DFT results

compound	space group	theory	unit-cell volume [Å³]	number of atoms in the cell	volume per atom [Å³]
monoclinic LaNbO₈TaY	C2	SevenNet-0 (machine-learned potential)	322.6	24	13.44